First-principles data

When Sn4C3Ge (P3m1) is calculated with rVV10, the volume of the unit cell is 157.7 Å³ and the number of formula units Z is 1.
We ran rev-vdW-DF2 on Rb2C6I (P-3m1) and found that its volume of the unit cell is 172.6 Å³ and its number of atoms in the cell is 9.
When Cu12MgAl3S16 (I-43m) is calculated with r²SCAN, the volume of the unit cell (64 atoms) is 1156 Å³.
We ran PET-OMat-S+D3(BJ) (machine-learned potential) on Sr2CdI6 (P-31m) and found that its volume of the unit cell (9 atoms) is 376.9 Å³ and its volume per atom is 41.88 Å³.
When fcc Cu is calculated with GGA-PBE, the volume of the unit cell is 47.56 Å³ and the number of atoms in the cell is 4.
When RhPt3 (I4/mmm) is calculated with GGA-PBEsol, the volume of the unit cell (8 atoms) is 117.2 Å³.
We ran r2SCAN+rVV10 on In2SbTe2 (Cm) and found that its volume of the unit cell (20 atoms) is 710.6 Å³.
When Rb3AsO4 (P63) is calculated with GGA-PBEsol, the volume of the unit cell is 417.6 Å³, the number of formula units Z is 2 and the volume per atom is 26.10 Å³.